At the DFT (r2SCAN) level, Laves phase Ti<sub>2</sub>Ni<sub>3</sub>Si shows a total spin moment per formula unit of 1.63 μB.